Simulation summary

[r2SCAN+U] W2O2(PO4)(P2O7) in P-1: effective DOS Nv (T = 300 K) = 3.9e+20 per cm³, energy separation to the next valence band of the same spin = 0.06 eV, magnitude of the VBM offset between spin channels = 1.97 eV
[DFT-PBEsol] LaAg4Si2 in I4/mmm: lowest optical-branch frequency at the BZ center (negative for an imaginary mode) = -44.68 cm-1
[r2SCAN+rVV10] Se(10-10) (P3121) covered by BaZrN2(001) (P4/nmm): work of separation = 0.980 J/m2, minimum interfacial distance = 1.87 angstrom, interface dipole Δ = -2.86 eV
[r2SCAN+rVV10] BiP4 in Amm2, no spin: average volume per atom = 23.9 A^3/atom
[DFT-PBEsol] lead tin sulfide PbSn4S5 in R-3m: elastic constant C44 = 52.56 GPa, Poisson's ratio (Voigt–Reuss–Hill average) = 0.268, polycrystalline longitudinal elastic wave velocity vl = 4.264 km/s, vt (polycrystal) = 2.399 km/s, Debye temperature from elastic constants = 275.3 K
[r2SCAN+rVV10] USbTe(101) in P4/nmm, Te-terminated, with Sb beneath: direction-averaged surface stress (tensile positive) = 1.5 N/m
[r2SCAN+rVV10] AgFr2AsS4 in P-1: energy above the convex hull = 0.0 meV per atom, ρ = 5.13 g/cc, formation energy E_f calculated with spin–orbit coupling (SOC) = -0.766 eV/atom
[DFT-r2SCAN] BaSeO3 in P21/m, at 300 K: median mean free path of heat-carrying phonons = 15 nm, median velocity of the phonons responsible for heat conduction = 2.1 km/s, thermal-conductivity-weighted median phonon lifetime = 6.5 ps
[r2SCAN+rVV10 with HSE06 band edges] orthorhombic silicon diarsenide, vacancy on the Si sublattice, site multiplicity 4, Wyckoff letter h, frac. coords 0.19 0.76 0.5 (remark: further charges may be stable): acceptor ionization energy (0/-) = 0.30 eV, (0/-) charge transition level below the CBM = 1.20 eV, (-/2-) charge transition level above the VBM = 0.96 eV, (-/2-) charge transition level below the CBM = 0.54 eV
[DFT-r2SCAN] LiGaGeO4 in P4122: ΔEf = -2.05 eV/atom
[MS-B86bl] Sc4Ir2Au intermetallic in R-3m: density of states within about 0.4 eV of the Fermi energy = 0.532 states/eV per atom
[r2SCAN+U] BaNiF6 in R-3m: average volume per atom = 13.5 A^3/atom
[HSE06+SOC] ZnSr2SbP in Cmc21, mobile electrons: thermopower at 600 K for a doping level of 1e+18 cm⁻³ = -542 uV/K, thermopower at 600 K for a doping level of 1e+19 cm⁻³ = -362 uV/K, thermopower at 600 K for a doping level of 1e+20 cm⁻³ = -168 uV/K, thermopower at 600 K for a doping level of 1e+21 cm⁻³ = -34 uV/K
[r2SCAN+rVV10] PbClF(001) (P4/nmm) covered by Ta(110) (Im-3m): minimum interfacial distance = 2.51 angstrom, interface dipole Δ = 0.59 eV
[DFT-r2SCAN] MgPt6Cu intermetallic in Fm-3m: calculated energy gap including spin-orbit interaction = 0.00 eV
[DFT-r2SCAN] Tb4PtGa12 in Im-3m: n(Tb 5d) per atom summed over filled states = 2.4, barycentre of the filled part of the Tb 5d band referenced to the Fermi energy = -2.83 eV, n(Pt 5d) per atom summed over filled states = 8.9, barycentre of the filled part of the Pt 5d band referenced to the Fermi energy = -4.10 eV, n(Ga 4s) per atom summed over filled states = 1.1, barycentre of the filled part of the Ga 4s band referenced to the Fermi energy = -6.50 eV